Calculated properties

Formula  Space group  Theory  Result
Pt₃PdSb₂  C2/m  r²SCAN  resistivity × MFP, worst axis 35.7 ×10⁻¹⁶ Ω m²
ordered Ba₀.₅Sr₀.₅Co₂O₃  C2/m  MACE-MPA-0 (machine-learned potential)  volume per atom 15.3 Å3/atom
W₂MgO₆  Pmn2₁  r²SCAN+U  ρ_calc 7.78 g/cm^3
L12 Al₃Sc(111) surface  Pm3̄m  r²SCAN+rVV10  surface energy γ 1.51 J m-2